r2SCAN predicts that hexagonal Mg6SeS5 (space group P-62m) has a formation energy per atom of -1.6 eV/atom. r²SCAN+D3(BJ)-ATM+SOC predicts that tetragonal Cs2CaCl2I2 (space group I4/mmm) has a formation energy per atom of -2.4 eV/atom. r2SCAN predicts that orthorhombic Ti3AlO (space group Cmcm) has an elastic modulus c44 of 61.8 GPa, an elastic modulus c55 of 106 GPa and an elastic modulus c66 of 138 GPa. r²SCAN+rVV10 predicts that hexagonal MoS2(0001) on KNdS2(0001) has a work of separation W_sep of 0.25 J m⁻², a shortest distance across the interface of 3.26 Å and a dipole-induced potential shift at the interface of 2.08 eV.